DFT results

Mo2CoRh3Cu2 intermetallic in C222, no. 21 was studied in LDA (remark: doubtful: it includes the strain energy of another functional's geometry), where its enthalpy of mixing ΔH_mix from the I4/mmm end members MoRh2Cu and MoCo2Cu equals 19.26 meV per atom.